DFT results

With r2SCAN, we obtain for Ca2MgZn4Si3 [P-4m2] an interband ε2 (0.5 eV) of 14, an interband ε2 (0.75 eV) of 9.2, an interband ε2 (1 eV) of 15, an interband ε2 (1.25 eV) of 17, an interband ε2 (1.5 eV) of 17 and an interband ε2 (2 eV) of 21.

Calculations on CuPt2Ta [Pmmn, no. 59] with r2SCAN yield an interband ε2 (0.5 eV) of 32, an interband ε2 (0.75 eV) of 17, an interband ε2 (1 eV) of 17, an interband ε2 (1.25 eV) of 22, an interband ε2 (1.5 eV) of 25 and an interband ε2 (2 eV) of 24.

Calculations on NiSc4Ge3 [Pmm2, no. 25] with r2SCAN yield an interband ε2 (3 eV) of 13 and an interband ε2 (5 eV) of 10.

Calculations on AuPd2Hf [P4/mmm, no. 123] with r2SCAN yield an interband ε2 (3 eV) of 14 and an interband ε2 (5 eV) of 12.

Calculations on Pt7Ag6 [R-3m] with r2SCAN yield an interband ε2 (3 eV) of 11 and an interband ε2 (5 eV) of 5.1.

Calculations on Ta2NbTe6 [C2/m] with r2SCAN+rVV10 yield an interband ε2 (3 eV) of 8.6 and an interband ε2 (5 eV) of 11.

With r2SCAN, we obtain for SnBa3Sb2O9 [P-3m1, no. 164] an interband ε2 (3 eV) of 0.28 and an interband ε2 (5 eV) of 0.91.

Calculations on Ti3GeC [Cmcm] with r2SCAN yield an interband ε2 (0.5 eV) of 39, an interband ε2 (0.75 eV) of 20, an interband ε2 (1 eV) of 19, an interband ε2 (1.25 eV) of 21, an interband ε2 (1.5 eV) of 20 and an interband ε2 (2 eV) of 16.

With r2SCAN, we obtain for Sr3Zn3In [Cmcm] an interband ε2 (0.5 eV) of 70, an interband ε2 (0.75 eV) of 58, an interband ε2 (1 eV) of 41, an interband ε2 (1.25 eV) of 27, an interband ε2 (1.5 eV) of 24 and an interband ε2 (2 eV) of 12.

With r2SCAN, we obtain for RhNiMnMg [F-43m, no. 216] an interband ε2 (0.5 eV) of 14, an interband ε2 (0.75 eV) of 26, an interband ε2 (1 eV) of 33, an interband ε2 (1.25 eV) of 33, an interband ε2 (1.5 eV) of 25 and an interband ε2 (2 eV) of 17.

With r2SCAN, we obtain for Cu12Y [I4/mmm, no. 139] an interband ε2 (0.5 eV) of 151, an interband ε2 (0.75 eV) of 88, an interband ε2 (1 eV) of 37, an interband ε2 (1.25 eV) of 23, an interband ε2 (1.5 eV) of 14 and an interband ε2 (2 eV) of 11.

With r2SCAN, we obtain for GaAg2Mg [P4/mmm, no. 123] an interband ε2 (3 eV) of 11 and an interband ε2 (5 eV) of 2.4.